{"formula": "BaHfN2", "sg": "P4/nmm", "xc": "HSE06", "unit cell volume (Z = 2) [Å³]": 143.0}
{"formula": "Zr2S3Se", "sg": "P-6m2", "xc": "GFN1-xTB (tight binding)", "remark": "doubtful: it relaxed to a cell whose proportions differ from the given one's by over 8%", "cell volume [Å³]": 261.1, "number of formula units Z": 2}
{"formula": "potassium metal", "sg": "Im-3m", "xc": "PBEsol", "unit cell volume [Å³]": 142.0, "number of atoms in the cell": 2}
{"formula": "monoclinic indium(II) selenide", "xc": "PET-OMat-S+D3(BJ) (machine-learned potential)", "volume of the unit cell [Å³]": 202.2, "number of formula units Z": 4}
{"formula": "SrMgAgSn2", "sg": "F222", "xc": "LDA", "volume of the conventional unit cell [Å³]": 499.1, "number of atoms in the cell": 20, "volume per atom [Å³]": 24.95}
{"formula": "C15 CaAl2", "sg": "Fd-3m", "xc": "r2SCAN", "unit cell volume [Å³]": 509.1, "number of formula units Z": 8}
{"formula": "HfZrBi", "sg": "Pnma", "xc": "r2SCAN", "cell volume V (Z = 4) [Å³]": 282.0}
{"formula": "FeScSe3", "sg": "I41/amd", "xc": "r²SCAN+rVV10", "unit cell volume (Z = 16) [Å³]": 1868, "volume per atom [Å³]": 23.35}
{"formula": "TaNi2B4", "sg": "Immm", "xc": "HSE12", "cell volume V (14 atoms) [Å³]": 118.9}
{"formula": "InGaAl4P6", "sg": "P3m1", "xc": "LDA", "unit cell volume (12 atoms) [Å³]": 248.1, "volume per atom [Å³]": 20.67}
{"formula": "La5Fe2Ag", "sg": "I4/mcm", "xc": "r2SCAN", "unit cell volume (Z = 4) [Å³]": 920.3, "volume per atom [Å³]": 28.76}
{"formula": "LaNiP", "sg": "I41md", "xc": "HSE06", "volume of the conventional unit cell (Z = 4) [Å³]": 227.1, "volume per atom [Å³]": 18.93}